Ba$_{2}$NiSi$_{3}$ (space group P$\bar{6}$2m)
functional: DFT (r2SCAN)
electron-phonon resistivity at 300 K: 53.0 micro-ohm cm

CuMnZrS4 (space group Imma)
functional: DFT (r2SCAN)
√⟨u²⟩ per Cartesian component for Cu at 0 K: 0.050 Å
√⟨u²⟩ per Cartesian component for Mn at 0 K: 0.047 Å
√⟨u²⟩ per Cartesian component for Zr at 0 K: 0.044 Å
√⟨u²⟩ per Cartesian component for S at 0 K: 0.053 Å